DFT results

| Formula | Space group | Theory | Result |
|---|---|---|---|
| HfZr3Al2C2 | P3m1 | LDA | unit cell volume (8 atoms) 132.4 Å³ |
| cesium hydride (CsH) | Pm-3m | r2SCAN+rVV10 | conventional cell volume (2 atoms) 53.30 Å³; volume per atom 26.65 Å³ |